{"formula": "ZrPd2In5", "sg": "I4/mmm, tetragonal", "xc": "rMS-RPBEl", "computed band gap [eV]": 0.00}
{"formula": "SrNiOS", "sg": "P4/nmm, tetragonal", "xc": "HSE", "computed band gap [eV]": 2.72}
{"formula": "ErZrRuIr", "sg": "F-43m, cubic", "xc": "HSE", "remark": "4f levels left out", "computed band gap [eV]": 0.00}
{"formula": "Tm2Te5", "sg": "Cmcm", "xc": "HSE", "remark": "4f levels left out", "computed band gap [eV]": 0.00}
{"formula": "ordered TiTa0.5Nb0.5RuAl5", "sg": "I4/mmm, tetragonal", "xc": "GGA-PBEsol", "computed band gap [eV]": 0.00}
{"formula": "BaMg2RhZn", "sg": "P4/mmm", "xc": "r²SCAN", "computed band gap [eV]": 0.00}
{"formula": "TmFe4Ge2", "sg": "P42/mnm, tetragonal", "xc": "r²SCAN", "remark": "4f levels left out", "computed band gap [eV]": 0.00}
{"formula": "Mg2Mn2Ta2O9", "sg": "P-3c1, trigonal", "xc": "HSE", "computed band gap [eV]": 4.31}
{"formula": "CaY4S7", "sg": "Cm, monoclinic", "xc": "HSE", "computed band gap [eV]": 1.94}
{"formula": "La3Ga4Ge4", "sg": "Immm, orthorhombic", "xc": "r2SCAN+rVV10", "computed band gap [eV]": 0.00}
{"formula": "InMo4O6", "sg": "P4/mbm, tetragonal", "xc": "HSE", "computed band gap [eV]": 0.00}
{"formula": "NaRaH3", "sg": "Pm-3m, cubic", "xc": "r²SCAN", "computed band gap [eV]": 2.82}